LDA gives Rh2Si [Pnma] a formation energy of -0.77 eV/atom. r²SCAN gives KBaScF6 [P-31c] a formation energy of -3.95 eV/atom.